| Compound | Space group | Functional | Remark | Result |
|---|---|---|---|---|
| Pt2PdNiSi4 | Pm | GGA-PBE | - | cell volume 116.3 Å³; number of formula units Z 1; volume per atom 14.53 Å³ |
| In2AlNAs2 | #119 | GGA-PBEsol | - | cell volume 260.0 Å³; number of formula units Z 2 |
| Nb4SiCN2 | Pmm2 | HSE | - | cell volume (8 atoms) 98.69 Å³ |
| Cr2Ru4BeSn | #123 | MACE-MPA-0 (machine-learned potential) | - | cell volume (8 atoms) 108.0 Å³ |
| La3Sn2Ge2 | #71 | r²SCAN | - | cell volume (14 atoms) 400.7 Å³ |
| Sr2Ag2Sn3 | #63 | r2SCAN+rVV10 | - | cell volume 759.6 Å³; number of formula units Z 4 |
| caesium manganese bromide (CsMnBr3) | #194 | r2SCAN+rVV10 | - | cell volume (Z = 2) 315.7 Å³; volume per atom 31.57 Å³ |
| HgTaF6 | #2 | rev-vdW-DF2 | - | cell volume (16 atoms) 292.0 Å³ |
| Zn3CdS2SeTe | Cm | PET-OMAD-S (machine-learned potential) | - | cell volume 749.8 Å³; number of atoms in the cell 32 |
| ordered Li0.5Na0.5Al0.5Ga0.5S2 | #82 | revTPSS | - | cell volume (16 atoms) 346.5 Å³ |
| elemental manganese (Mn) | #229 | CHGNet 0.3.0 (machine-learned potential) | not the ground state | cell volume (2 atoms) 21.89 Å³ |
| Au2CuSi | P4/mmm | vdW-DF3-opt1 | - | cell volume 61.42 Å³; number of formula units Z 1 |